Task: estimate the PET-OMat-S (machine-learned potential) result for Ga5AlPN5 (P3m1).
Answer: lowest optical phonon frequency at Γ (imaginary shown as negative) 62.98 cm-1

Task: estimate the DFT-HSE06 result for Sn7Ge6Pb3 (Pm).
Answer: density of electronic states g(E) within roughly 0.4 eV on either side of the Fermi level 0.066 states/eV per atom

Q: What does DFT-r2SCAN give for Sc6Ru2Bi (Immm)?
A: The unscreened Drude plasma frequency ħω_p is 1.63 eV, the minimum unscreened plasma energy over polarizations is 1.51 eV, the lowest plasmon energy is 12.70 eV, the α_s (opaque sample) is 46 %, the visible light transmittance of a 10 nm film is 25 % and the hyperbolic bandwidth is 0.00 eV.

Q: What does DFT-PBEsol give for Ga6P3SbAs2 (Cm) (remark: doubtful: the gap is so narrow that the bands may be inverted)?
A: The average electron effective mass is 0.08 m0.